{"formula": "YVO3", "sg": "Pnma, orthorhombic", "case": "arsenic atom occupying an oxygen lattice site (4-fold site), on 1 of 24 sublattice sites", "xc": "r²SCAN", "energy of substitution [eV]": 8.19}
{"formula": "Ba4Hf3O10(105)", "sg": "I4/mmm, tetragonal", "case": "outermost layer half a plane of Ba2O, subsurface O", "xc": "r²SCAN", "surface energy γ [J m-2]": 1.51}
{"formula": "LiBeP", "sg": "P4/nmm, tetragonal", "case": "aluminum atom occupying a beryllium lattice site", "xc": "DD-RSH-CAM", "E(0/+) - E_VBM [eV]": 1.90, "E_CBM - E(0/+) [eV]": 0.02}
{"formula": "Cs2AlBS4", "sg": "Fddd, orthorhombic", "xc": "r2SCAN+rVV10", "principal component of the electric field gradient at the cesium site [×10²¹ V/m²]": 9.27, "EFG asymmetry (Cs)": 0.54, "magnitude of the Cs quadrupole coupling constant [MHz]": 0.769, "Cs NQR frequency ν_NQR (highest line) [MHz]": 0.160, "principal component of the electric field gradient at the aluminum site [×10²¹ V/m²]": -1.03, "EFG asymmetry (Al)": 0.00}
{"formula": "Sr2CuAs2O8", "sg": "C2/m, monoclinic", "xc": "Boltzmann equation in r2SCAN+U", "remark": "without scattering by spins", "ratio of maximum to minimum directional lattice thermal conductivity at 300 K from the Boltzmann transport equation with r2SCAN+U": 1.54, "smallest principal value of the lattice thermal conductivity tensor at 300 K from the Boltzmann transport equation with r²SCAN+U [W/(m·K)]": 5.62, "mean phonon thermal conductivity κph at 300 K calculated using r2SCAN with a Hubbard U correction [W/(m·K)]": 7.38}
{"formula": "ZnCr2(PO4)2", "sg": "C2/c, monoclinic", "xc": "r2SCAN+U", "formation energy per atom [eV atom⁻¹]": -2.21}
{"formula": "Ta6CSb", "sg": "R-3, rhombohedral", "xc": "TM", "electronic density of states near the Fermi level (within about 0.2 eV) [states/eV per atom]": 0.690}
{"formula": "MgMn2(PO4)2", "sg": "P-1, triclinic", "case": "temp. 300 K", "xc": "r2SCAN+U", "κL [W/(m·K)]": 4.4, "isotopically pure κph [W/(m·K)]": 4.4, "lattice thermal conductivity at a crystallite size of 100 nm [W/(m·K)]": 3.2, "phonon thermal diffusivity Dph [mm²/s]": 1.9, "CV [MJ/(m³ K)]": 2.31, "heat-capacity-weighted anharmonic linewidth-to-frequency ratio in percent": 2.7}